Computed values

| Compound | Space group | Case | Theory | LDA energy relative to the lower-energy structure reported for its trial [meV/atom] |
|---|---|---|---|---|
| rock-salt tantalum nitride | - | compare: structure | LDA against the same structure | 286 |
| HfNiGe | Pnma | compare: structure | LDA against the same structure | 3 |
| Th2N2Te | P-3m1 | compare: structure | LDA against the same structure | 78 |
| BaAl2Si2 | I4/mmm | compare: structure | LDA against the same structure | -4 |
| lead fluoride (PbF2) | P4/nmm | compare: structure | LDA against the same structure | 24 |
| lutetium oxychloride (LuOCl) | P4/nmm | compare: structure | LDA against the same structure | 42 |